{"compound": "Y2Rh3Cu", "space_group": "No. 166", "method": "MS2", "volume of the conventional unit cell (hexagonal axes) [Å³]": 306.9, "number of formula units Z": 3}
{"compound": "TaSb3O10", "space_group": "No. 1", "method": "DFT-r2SCAN", "cell volume V (14 atoms) [Å³]": 163.5}
{"compound": "SrZnWO5", "space_group": "C2/c", "method": "HISS", "cell volume V [Å³]": 432.7, "number of formula units Z": 4}
{"compound": "Nb2SnC (niobium tin carbide)", "space_group": "No. 63", "method": "DFT-HSE06", "volume of the unit cell [Å³]": 250.6, "number of atoms in the cell": 16}
{"compound": "AlTaN2", "space_group": "P63/mmc", "method": "DFT-r2SCAN", "volume of the unit cell [Å³]": 151.4, "number of atoms in the cell": 16}
{"compound": "antiperovskite Sc3InN", "space_group": "No. 221", "method": "r²SCAN+SOC", "cell volume [Å³]": 88.36, "number of formula units Z": 1}
{"compound": "NbW6Mo", "space_group": "Cmmm", "method": "DFT-r2SCAN", "unit cell volume (Z = 2) [Å³]": 257.4}
{"compound": "Sc4Pt3Ag", "space_group": "R-3m", "method": "DFT-r2SCAN", "conventional cell volume (hexagonal axes, Z = 3) [Å³]": 435.6}
{"compound": "ScIr2Si2", "space_group": "No. 139", "method": "DFT-r2SCAN", "unit cell volume [Å³]": 156.2, "number of formula units Z": 2, "volume per atom [Å³]": 15.62}
{"compound": "Mg2PbZnS4", "space_group": "Pm", "method": "DFT-r2SCAN", "unit cell volume (8 atoms) [Å³]": 189.9}
{"compound": "YCo6", "space_group": "No. 139", "method": "DFT-r2SCAN", "cell volume (Z = 2) [Å³]": 180.5}
{"compound": "MgCo3O4", "space_group": "No. 8", "method": "DFT-PBE", "conventional cell volume (Z = 2) [Å³]": 190.6, "volume per atom [Å³]": 11.92}
{"compound": "Ba2NdAlO5", "space_group": "No. 4", "method": "r²SCAN+rVV10", "unit cell volume [Å³]": 296.5, "number of formula units Z": 2}
{"compound": "WRh3", "space_group": "No. 194", "method": "DFT-HSE06", "conventional cell volume [Å³]": 110.6, "number of atoms in the cell": 8}
{"compound": "AcRh3Ga2", "space_group": "No. 191", "method": "r²SCAN+rVV10", "volume of the conventional unit cell (6 atoms) [Å³]": 106.7}
{"compound": "half-Heusler TiNiGe", "space_group": "F-43m", "method": "DFT-r2SCAN", "volume of the unit cell (Z = 4) [Å³]": 177.5, "volume per atom [Å³]": 14.79}
{"compound": "NaBa2Sr2SiS4", "space_group": "No. 3", "method": "DFT-r2SCAN", "unit cell volume [Å³]": 1186, "number of formula units Z": 4}
{"compound": "HfNiGeSi", "space_group": "No. 6", "method": "PET-OMat-S (machine-learned potential)", "unit cell volume [Å³]": 125.7, "number of atoms in the cell": 8}
{"compound": "L11 PtAg", "space_group": "No. 166", "method": "DFT-PBEsol", "unit cell volume (hexagonal axes, Z = 3) [Å³]": 93.66}
{"compound": "Mg2CdO3", "space_group": "No. 187", "method": "DFT-PBEsol", "unit-cell volume [Å³]": 154.0, "number of atoms in the cell": 12, "volume per atom [Å³]": 12.83}
{"compound": "TaAg2Cu3", "space_group": "No. 99", "method": "PET-MAD-S 1.6 (machine-learned potential)", "volume of the conventional unit cell (6 atoms) [Å³]": 86.72}
{"compound": "InNbO4", "space_group": "P2/c", "method": "DFT-HSE06", "cell volume V (12 atoms) [Å³]": 144.3}
{"compound": "Ni8O9", "space_group": "No. 162", "method": "r²SCAN+U", "unit-cell volume (Z = 1) [Å³]": 160.1}
{"compound": "delafossite YCuO2", "space_group": "R-3m", "method": "optB86b-vdW", "unit cell volume (hexagonal axes, 12 atoms) [Å³]": 184.1, "volume per atom [Å³]": 15.34}